At the r²SCAN level, Ta3Mo7 (space group C2/m, No. 12) shows an elastic stiffness constant C11 of 428 GPa, an elastic stiffness constant C12 of 161 GPa, an elastic stiffness constant C13 of 172 GPa, an elastic stiffness constant C22 of 389 GPa, an elastic stiffness constant C23 of 210 GPa and an elastic stiffness constant C33 of 383 GPa.

At the r²SCAN level, Co2Al3 (space group I4/mmm, No. 139) shows an elastic stiffness constant C11 of 252 GPa, an elastic stiffness constant C12 of 124 GPa, an elastic stiffness constant C13 of 110 GPa, an elastic stiffness constant C33 of 258 GPa, an elastic stiffness constant C44 of 132 GPa and an elastic stiffness constant C66 of 126 GPa.

At the r²SCAN level, Mn3Ni2Pt3 (space group Immm, No. 71) shows an elastic stiffness constant C11 of 264 GPa, an elastic stiffness constant C12 of 152 GPa, an elastic stiffness constant C13 of 155 GPa, an elastic stiffness constant C22 of 270 GPa, an elastic stiffness constant C23 of 140 GPa and an elastic stiffness constant C33 of 253 GPa.

At the r²SCAN level, AuP (space group Imma) shows an elastic stiffness constant C11 of 114 GPa, an elastic stiffness constant C12 of 34.3 GPa, an elastic stiffness constant C13 of 16.0 GPa, an elastic stiffness constant C22 of 316 GPa, an elastic stiffness constant C23 of 106 GPa and an elastic stiffness constant C33 of 40.6 GPa.

At the r²SCAN+U level, SrCo(PO4)2 (space group P-1, No. 2) shows an elastic stiffness constant C45 of 6.4 GPa, an elastic stiffness constant C46 of 2.1 GPa and an elastic stiffness constant C56 of 2.3 GPa.

At the r²SCAN level, ScAl2Sn (space group I4/mmm, No. 139) shows an elastic stiffness constant C11 of 154 GPa, an elastic stiffness constant C12 of 75.1 GPa, an elastic stiffness constant C13 of 36.9 GPa, an elastic stiffness constant C33 of 154 GPa, an elastic stiffness constant C44 of 61.2 GPa and an elastic stiffness constant C66 of 97.0 GPa.

According to r²SCAN, Co2Ni8Zn (space group C2/m, No. 12) has an elastic stiffness constant C44 of 147 GPa, an elastic stiffness constant C55 of 69.8 GPa, an elastic stiffness constant C66 of 137 GPa, an elastic stiffness constant C15 of -26.8 GPa, an elastic stiffness constant C25 of -10.8 GPa and an elastic stiffness constant C35 of 30.7 GPa.

According to r²SCAN, Ba2Pt6GeSi (space group C2/m, No. 12) has an elastic stiffness constant C46 of -11.1 GPa.

At the r²SCAN+rVV10 level, C12H10N2PtS2 (space group C2/c, No. 15) shows an elastic stiffness constant C11 of 33.6 GPa, an elastic stiffness constant C12 of 12.1 GPa, an elastic stiffness constant C13 of 6.5 GPa, an elastic stiffness constant C22 of 16.5 GPa, an elastic stiffness constant C23 of 5.9 GPa and an elastic stiffness constant C33 of 19.9 GPa.

According to r²SCAN, Ba2Sr6Ag (space group Fm-3m) has an elastic stiffness constant C11 of 16.9 GPa, an elastic stiffness constant C12 of 10.1 GPa and an elastic stiffness constant C44 of 8.5 GPa.

At the r²SCAN level, CuRhSnS4 (space group Imma, No. 74) shows an elastic stiffness constant C11 of 168 GPa, an elastic stiffness constant C12 of 52.8 GPa, an elastic stiffness constant C13 of 71.3 GPa, an elastic stiffness constant C22 of 162 GPa, an elastic stiffness constant C23 of 68.3 GPa and an elastic stiffness constant C33 of 149 GPa.

At the r²SCAN level, NiInS2 (space group Cc, No. 9) shows an elastic stiffness constant C46 of -2.9 GPa.